{"formula": "Al3AsSb2", "sg": "I-4m2", "xc": "DFT (PBEsol)", "unit-cell volume (12 atoms) [Å³]": 323.4}
{"formula": "tetragonal AgInSb₂", "sg": "P4₂/mmc", "xc": "r2SCAN meta-GGA", "unit cell volume [Å³]": 282.2, "number of atoms in the cell": 8}
{"formula": "cubic BaSrTi₂O₆ (BST50)", "sg": "Fm3̄m", "xc": "r2SCAN+rVV10", "cell volume (40 atoms) [Å³]": 490.0}
{"formula": "BaSrZnLaTe4", "sg": "P2/m", "xc": "PET-OMat-S (machine-learned potential)", "volume of the conventional unit cell (8 atoms) [Å³]": 288.0, "volume per atom [Å³]": 36.00}
{"formula": "Ga4AlP2Bi3", "sg": "Cm", "xc": "HSE06 hybrid DFT", "unit cell volume [Å³]": 534.0, "number of atoms in the cell": 20}
{"formula": "rock salt zirconium nitride", "xc": "DFT-LDA", "volume of the conventional unit cell (Z = 4) [Å³]": 92.99, "volume per atom [Å³]": 11.62}
{"formula": "trigonal MoSiC₂", "sg": "P3m1", "xc": "DFT (PBE)", "volume of the unit cell (Z = 2) [Å³]": 93.35}
{"formula": "monoclinic Mg₂Pt₁₀As₃P", "sg": "C2", "xc": "HSE06 hybrid DFT", "remark": "doubtful: it relaxed to a cell whose proportions differ from the given one's by over 8%", "unit-cell volume [Å³]": 528.7, "number of atoms in the cell": 32, "volume per atom [Å³]": 16.52}
{"formula": "orthorhombic In₂SeS", "sg": "Pmn2₁", "xc": "SCAN+rVV10", "volume of the conventional unit cell [Å³]": 201.8, "number of formula units Z": 2}
{"formula": "InSbTe2", "sg": "Fd-3m", "xc": "PET-OMAD-S (machine-learned potential)", "unit cell volume [Å³]": 1956, "number of atoms in the cell": 64}
{"formula": "rhombohedral CoFe₃Sb₂(PO₄)₆", "sg": "R3", "xc": "r2SCAN+U", "volume of the unit cell (hexagonal axes, Z = 3) [Å³]": 1416}
{"formula": "B3 beryllium sulfide", "xc": "r2SCAN meta-GGA", "volume of the conventional unit cell [Å³]": 115.4, "number of atoms in the cell": 8}
{"formula": "orthorhombic SnSi₂CGe₂", "sg": "Imm2", "xc": "DFT (PBE)", "conventional cell volume [Å³]": 238.4, "number of formula units Z": 2}
{"formula": "In5P2AsBi2", "sg": "R3m", "xc": "HISS", "cell volume V (hexagonal axes, 30 atoms) [Å³]": 908.2, "volume per atom [Å³]": 30.27}
{"formula": "rhombohedral ordered In₁.₅Al₀.₅O₃", "sg": "R3", "xc": "MACE-MPA-0 (machine-learned potential)", "unit cell volume (hexagonal axes, 30 atoms) [Å³]": 357.0}
{"formula": "orthorhombic Cs₂MgCoAg₂S₄", "sg": "C222", "xc": "HSE06 hybrid DFT", "unit cell volume [Å³]": 551.1, "number of formula units Z": 2, "volume per atom [Å³]": 27.55}